DFT results

| Compound | Symmetry | Functional | Remark | Result |
|---|---|---|---|---|
| cubic TaOs₃ | Pm3̄m, cubic | r²SCAN | - | volume of the unit cell (4 atoms) 59.60 Å³ |
| tetragonal SrZrS₂F₂ | P4mm, tetragonal | SevenNet-0 (machine-learned potential) | - | volume of the unit cell (Z = 1) 100.4 Å³ |
| triclinic ScAs₃S₆ | P1̄, triclinic | r²SCAN+rVV10 | - | volume of the unit cell (80 atoms) 1790 Å³; volume per atom 22.38 Å³ |
| triclinic C₈H₇BrO₂ | P1̄, triclinic | r²SCAN+D3(BJ) | - | volume of the unit cell 374.6 Å³; number of atoms in the cell 36; volume per atom 10.41 Å³ |
| tetragonal CsAuBrCl₂ | I4/mcm, tetragonal | r²SCAN+rVV10 | - | volume of the unit cell (Z = 4) 609.0 Å³ |
| rhombohedral KNi₄O₈ | R3̄m, rhombohedral | r²SCAN+U+rVV10 | - | volume of the unit cell (hexagonal axes, 39 atoms) 519.1 Å³ |
| trigonal MgPb₂SSe₂ | P3̄m1, trigonal | PBEsol | - | volume of the unit cell (Z = 1) 148.9 Å³ |
| ZnSc2HfO6 | P-6m2 | PBEsol | - | volume of the unit cell 120.4 Å³; number of atoms in the cell 10; volume per atom 12.04 Å³ |
| hexagonal aluminium antimonide | P6₃/mmc, hexagonal | vdW-DF2 | - | volume of the unit cell (4 atoms) 106.9 Å³ |
| trigonal B₄NP₂Sb | P3m1, trigonal | mBEEF | - | volume of the unit cell 94.01 Å³; number of atoms in the cell 8 |
| triclinic Bi₈OsSb₃S₁₆Br₄ | P1̄, triclinic | r²SCANh | - | volume of the unit cell (Z = 1) 812.2 Å³; volume per atom 25.38 Å³ |
| tetragonal ZrPt₅Sb | P4/mmm, tetragonal | PBEsol | - | volume of the unit cell (Z = 1) 121.9 Å³ |
| hexagonal SrPt₅ | P6/mmm, hexagonal | r²SCAN+rVV10 | - | volume of the unit cell 110.6 Å³; number of atoms in the cell 6 |
| orthorhombic In₃AsSb₂ | F222, orthorhombic | PBEsol | - | volume of the unit cell (Z = 4) 605.4 Å³ |
| Ti2MoSi2 | C2/m | PET-MAD-S 1.6 (machine-learned potential) | doubtful: it relaxed to a cell whose proportions differ from the given one's by over 8% | volume of the unit cell (Z = 2) 147.3 Å³ |
| PbZrO3 | R3c | MACE-MPA-0 (machine-learned potential) | - | volume of the unit cell (hexagonal axes, Z = 6) 452.1 Å³; volume per atom 15.07 Å³ |